DFT results

With r²SCAN+rVV10, we obtain for Im-3m Ta(111) on R-3m RbDyS2(0001) a shortest interfacial contact distance of 3.73 Å and an interface dipole (ID) of 2.12 eV.
Calculations on monoclinic CaGa4O7(20-1) with a rhombohedral ZnTiO3(0001) overlayer with r²SCAN+rVV10 yield a shortest interfacial contact distance of 1.88 Å and an interface dipole (ID) of 0.0347 eV.
With r²SCAN+rVV10, we obtain for P63/mmc Zr(0001) on P3121 GaPO4(0001) a shortest interfacial contact distance of 2.22 Å.
With r²SCAN+rVV10, we obtain for Fm-3m Al(110) on Pnnm OsAs2(010), fit 3 a shortest interfacial contact distance of 2.43 Å and an interface dipole (ID) of -0.752 eV.